r2SCAN gives Ag6IrBa12 (R-3) a plasma frequency of 1.43 eV, a rms Fermi velocity of 2.31 ×10⁵ m/s, a resistivity times mean free path of 59.8 ×10⁻¹⁶ Ω m², a lowest plasma frequency of 1.31 eV, a highest plasma frequency of 1.64 eV and a resistivity times mean free path along best axis of 47.4 ×10⁻¹⁶ Ω m².
r2SCAN predicts that Pt2PdLa (P4/mmm) has a plasma frequency of 4.98 eV, a rms Fermi velocity of 7.65 ×10⁵ m/s, a resistivity times mean free path of 15.7 ×10⁻¹⁶ Ω m², a lowest plasma frequency of 4.32 eV, a highest plasma frequency of 5.28 eV and a resistivity times mean free path along best axis of 14.0 ×10⁻¹⁶ Ω m².
r2SCAN gives Al2CoLa5 (Pbam) a plasma frequency of 2.07 eV, a rms Fermi velocity of 2.30 ×10⁵ m/s, a resistivity times mean free path of 28.7 ×10⁻¹⁶ Ω m², a lowest plasma frequency of 1.77 eV, a highest plasma frequency of 2.25 eV and a resistivity times mean free path along best axis of 25.3 ×10⁻¹⁶ Ω m².
r2SCAN predicts that Ba5GeSi2 (I4/mcm) has a plasma frequency of 1.42 eV, a rms Fermi velocity of 2.82 ×10⁵ m/s, a resistivity times mean free path of 81.0 ×10⁻¹⁶ Ω m², a lowest plasma frequency of 0.78 eV, a highest plasma frequency of 1.64 eV and a resistivity times mean free path along best axis of 62.8 ×10⁻¹⁶ Ω m².
r2SCAN gives LaYAl (P-6m2) a plasma frequency of 2.07 eV, a rms Fermi velocity of 2.26 ×10⁵ m/s, a resistivity times mean free path of 28.6 ×10⁻¹⁶ Ω m², a lowest plasma frequency of 1.63 eV, a highest plasma frequency of 2.25 eV and a resistivity times mean free path along best axis of 25.3 ×10⁻¹⁶ Ω m².
r2SCAN predicts that Al2GaAu6 (C2/c) has a plasma frequency of 6.22 eV, a rms Fermi velocity of 9.41 ×10⁵ m/s, a resistivity times mean free path of 12.7 ×10⁻¹⁶ Ω m², a lowest plasma frequency of 5.28 eV, a highest plasma frequency of 7.00 eV and a resistivity times mean free path along best axis of 10.5 ×10⁻¹⁶ Ω m².
r2SCAN+U predicts that Mn2La2SrO7 (I4mm) has a plasma frequency of 2.39 eV, a rms Fermi velocity of 6.58 ×10⁵ m/s, a resistivity times mean free path of 59.3 ×10⁻¹⁶ Ω m², a lowest plasma frequency of 0.20 eV, a highest plasma frequency of 2.93 eV and a resistivity times mean free path along best axis of 39.6 ×10⁻¹⁶ Ω m².
r2SCAN gives In3IrRh2 (Cmmm) a plasma frequency of 4.17 eV, a rms Fermi velocity of 4.34 ×10⁵ m/s, a resistivity times mean free path of 16.4 ×10⁻¹⁶ Ω m², a lowest plasma frequency of 3.88 eV, a highest plasma frequency of 4.44 eV and a resistivity times mean free path along best axis of 13.7 ×10⁻¹⁶ Ω m².
r2SCAN gives ZnAgMg2 (P4/mmm) a plasma frequency of 8.01 eV, a rms Fermi velocity of 12.8 ×10⁵ m/s, a resistivity times mean free path of 10.1 ×10⁻¹⁶ Ω m², a lowest plasma frequency of 7.82 eV, a highest plasma frequency of 8.10 eV and a resistivity times mean free path along best axis of 9.84 ×10⁻¹⁶ Ω m².
r2SCAN predicts that Au6AgGe (P4/mmm) has a plasma frequency of 5.73 eV, a rms Fermi velocity of 8.56 ×10⁵ m/s, a resistivity times mean free path of 13.4 ×10⁻¹⁶ Ω m², a lowest plasma frequency of 5.71 eV, a highest plasma frequency of 5.77 eV and a resistivity times mean free path along best axis of 13.4 ×10⁻¹⁶ Ω m².
r2SCAN gives Ru2FeTa (P4/mmm) a plasma frequency of 3.79 eV, a rms Fermi velocity of 5.43 ×10⁵ m/s, a resistivity times mean free path of 19.3 ×10⁻¹⁶ Ω m², a lowest plasma frequency of 2.60 eV, a highest plasma frequency of 4.27 eV and a resistivity times mean free path along best axis of 14.7 ×10⁻¹⁶ Ω m².
r2SCAN gives ZnSc2S (Cmcm) a plasma frequency of 3.39 eV, a rms Fermi velocity of 3.72 ×10⁵ m/s, a resistivity times mean free path of 17.4 ×10⁻¹⁶ Ω m², a lowest plasma frequency of 2.71 eV, a highest plasma frequency of 3.77 eV and a resistivity times mean free path along best axis of 14.4 ×10⁻¹⁶ Ω m².